DFT results

Sc6GeP2S3 (space group C2/m); r²SCAN; K0: 97 GPa
GaAlAsN (space group P3m1); GGA-PBEsol; K0: 96 GPa